Simulation summary

compound	symmetry	system	method	remark	ΔE_O* (HSE06+D4) [eV]
rhombohedral Sc5Ti3N8	#166	(01-12) surface	the study of adsorption in HSE06+D4 (starting from r²SCAN's structures)	on one of two sides that nearly tie	0.12